formula, symmetry, measured, theory, result
Sm-123 (Ba2SmCu3O7), -, -, r²SCAN, E above hull 3 meV/atom; electronic DOS g(EF) 0.21 per eV per atom; band-structure Sommerfeld coefficient γ_band 6.4 mJ/(mol K²); density 6.91 g cm⁻³; total magnetization excluding 4f moments 0.00 μB per formula unit
ZrTaAl4, F-43m, -, r²SCAN, E above hull 69 meV/atom; cohesive energy per atom 5.08 eV/atom; electronic DOS g(EF) 0.37 per eV per atom; band-structure Sommerfeld coefficient γ_band 5.28 mJ/(mol K²); density 6.37 g cm⁻³; spin-orbit-corrected formation energy per atom -0.410 eV/atom
CuAl, Pm-3m, CuAl (body-centered orthorhombic): density 5.13 g/cm³, r²SCAN, E above hull 69 meV/atom; cohesive energy per atom 3.91 eV/atom; electronic DOS g(EF) 0.26 per eV per atom; band-structure Sommerfeld coefficient γ_band 1.24 mJ/(mol K²); density 5.82 g cm⁻³
Ag6Au5Zn, Immm, -, r²SCAN, E above hull 18 meV/atom; cohesive energy per atom 3.07 eV/atom; electronic DOS g(EF) 0.26 per eV per atom; band-structure Sommerfeld coefficient γ_band 7.4 mJ/(mol K²); density 13.73 g cm⁻³; spin-orbit-corrected formation energy per atom -0.081 eV/atom